1. Fe2P-type CoNiP: r2SCAN meta-GGA cell volume V (Z = 3) 95.22 Å³
2. LaSi2TaO8 in I-4m2: SevenNet-0 (machine-learned potential) unit-cell volume 289.2 Å³, number of atoms in the cell 24
3. CuNi3O6 in Cmmm: r2SCAN meta-GGA volume of the unit cell 181.8 Å³, number of formula units Z 2
4. BiInTe2 in R-3m: BEEF-vdW volume of the unit cell (hexagonal axes, 12 atoms) 434.2 Å³
5. La5Bi2O12 in C2/m: r2SCAN meta-GGA unit cell volume (38 atoms) 633.5 Å³, volume per atom 16.67 Å³
6. NaMoO2 in C2/m: HSE06 hybrid DFT cell volume V (Z = 4) 174.1 Å³, volume per atom 10.88 Å³
7. PtAg2Cu5 in Cm: DFT (PBEsol) conventional cell volume 213.0 Å³, number of formula units Z 2, volume per atom 13.31 Å³
8. HfIr in P4/mmm: r2SCAN meta-GGA unit-cell volume (2 atoms) 34.40 Å³